formula; symmetry; theory; remark; result
ilmenite-type calcium metaplumbate; -; r2SCAN; -; "cell volume (hexagonal axes) 433.8 Å³; number of atoms in the cell 30; volume per atom 14.46 Å³"
Mo1 O6 Sn2; P4_2/mnm, No. 136; MACE-MPA-0 (machine-learned potential); -; cell volume V (18 atoms) 224.8 Å³
Co1 Nb5; P4/mmm, No. 123; HSEsol; -; "conventional cell volume 96.83 Å³; number of formula units Z 1"
Al5 Ni2 Ta1 Ti2; P4/mbm, No. 127; PBEsol; -; volume of the conventional unit cell (Z = 2) 290.8 Å³
In1 Ni1 Pd1 Zn1; F-43m, No. 216; HSEsol; -; unit cell volume (Z = 4) 228.9 Å³
O4 Se3; P3_121, No. 152; r2SCAN; -; unit cell volume (Z = 3) 417.7 Å³
caesium manganese bromide; P6_3/mmc, No. 194; PBEsol; not the ground state; conventional cell volume (Z = 2) 315.5 Å³
Ge1 S7 Sb3 Sc1; P3m1, No. 156; LDA; -; "cell volume V 259.1 Å³; number of atoms in the cell 12"
Bi1 Cd2 O6 Y1; R3, No. 146; PET-OMat-S (machine-learned potential); -; cell volume (hexagonal axes, Z = 3) 434.4 Å³
Ca1 F1 N1 Sr1; R3m, No. 160; r2SCAN; -; unit cell volume (hexagonal axes, Z = 3) 212.1 Å³
ScAuHg; P4/mmm; PET-OMAD-S (machine-learned potential); -; cell volume V (6 atoms) 114.3 Å³
F2 Li2 Mn1 O4 S1; P-1, No. 2; r2SCAN+U; -; "unit-cell volume 213.0 Å³; number of formula units Z 2"
Ba1 Ge2 Ni1 Ru1; I-4m2, No. 119; r2SCAN; -; unit cell volume (Z = 2) 208.2 Å³
S1 Se7 Sn2 V2; P3m1, No. 156; r2SCAN+D3(BJ); -; unit cell volume (12 atoms) 267.8 Å³
niobium monophosphide; P-6m2, No. 187; optB88-vdW; -; unit-cell volume (2 atoms) 32.34 Å³
C3 Mo2 Ti1; I4/mmm, No. 139; PET-OMAD-S (machine-learned potential); -; "conventional cell volume 120.6 Å³; number of atoms in the cell 12"
H1 N1 Zr1; F-43m, No. 216; AFQMC; -; unit cell volume (12 atoms) 124.2 Å³
Ag1 Ca1 Sb1; Pnma, No. 62; r2SCAN; -; "unit-cell volume 300.3 Å³; number of atoms in the cell 12"
Al1 As3 In2; Cmc2_1, No. 36; PBEsol; -; unit-cell volume (Z = 4) 629.9 Å³
Co1 Ir7 Os1 Re1; P4/nmm, No. 129; r2SCAN; -; "cell volume 279.4 Å³; number of atoms in the cell 20"
In5 Lu3; Cmmm, No. 65; PBEsol; -; "volume of the conventional unit cell 376.7 Å³; number of atoms in the cell 16; volume per atom 23.55 Å³"
Mg2HfPd3; Cmmm; r2SCAN; -; "volume of the unit cell 402.5 Å³; number of formula units Z 4"
Al1 Mg6 Sn1; P-6m2, No. 187; PBE; -; conventional cell volume (Z = 1) 175.3 Å³
Au2GeSiS4; Fmm2; PBEsol; -; cell volume (32 atoms) 650.6 Å³
Cu2GeSe3; Cm; MACE-MPA-0 (machine-learned potential); -; "unit cell volume (Z = 4) 537.2 Å³; volume per atom 22.39 Å³"
zincblende cadmium monoxide; -; PBEsol; -; "volume of the unit cell 128.6 Å³; number of formula units Z 4"
B4 Cu1 Sc1; Pbam, No. 55; r2SCAN; -; "volume of the unit cell 218.6 Å³; number of formula units Z 4"
Ca2 Ge1 La1 N1; P4/mmm, No. 123; r2SCAN+rVV10; -; "cell volume V 114.5 Å³; number of formula units Z 1; volume per atom 22.89 Å³"
CeRu4Sb12; Im-3; r2SCAN+D4; -; unit cell volume (34 atoms) 803.1 Å³
As1 Cl6 Cs2 K1; Fm-3m, No. 225; r2SCAN+rVV10; -; "cell volume V 1264 Å³; number of atoms in the cell 40; volume per atom 31.60 Å³"
Ge1 Mg2 O10 Si1 Sn2; Cm, No. 8; r2SCAN; -; conventional cell volume (32 atoms) 366.5 Å³
cesium aluminum bromide; Pnma, No. 62; PBE; -; cell volume V (24 atoms) 1002 Å³